According to GGA-PBEsol, BaCa3S4 (P4/mmm) has a volume of the unit cell of 201.5 Å³ and a number of formula units Z of 1. At the r²SCAN level, BaTiS₃ (P6₃mc, no. 186) shows a cell volume V of 234.2 Å³, a number of atoms in the cell of 10 and a volume per atom of 23.42 Å³. At the HISS level, Y3LuSb2Te2 (Cm) shows a unit-cell volume (16 atoms) of 463.7 Å³. At the GGA-PBEsol level, GaBi₃ (Pm3̄m, no. 221) shows a unit-cell volume of 112.1 Å³, a number of atoms in the cell of 4 and a volume per atom of 28.01 Å³.